When CdZn$_5$Se$_6$ (P3m1, trigonal) is calculated with SevenNet-0 (machine-learned potential), the volume of the unit cell (Z = 1) is 296.0 Å³. We ran r2SCAN meta-GGA on K$_5$BN$_2$Cl$_2$ (Immm, orthorhombic) and found that its volume of the unit cell is 499.6 Å³, its number of formula units Z is 2 and its volume per atom is 24.98 Å³.